Simulation summary

Within r2SCAN, Y$_2$SbO$_2$ (I4/mmm) is found to have a unit-cell volume (Z = 2) of 196.2 Å³.

silver iron nickel oxide (Ag$_2$FeNi$_3$O$_8$) (R$\bar{3}$m) was studied in MACE-MPA-0 (machine-learned potential), where its unit cell volume (hexagonal axes) equals 482.8 Å³ and its number of formula units Z equals 3.

Within r2SCAN, thorium platinum germanide (ThPtGe) (P$\bar{6}$2m) is found to have a volume of the unit cell of 194.8 Å³ and a number of formula units Z of 3.

the Mn-Pt compound MnPt$_5$ (Cmmm) was studied in r2SCAN, where its unit cell volume (12 atoms) equals 181.1 Å³.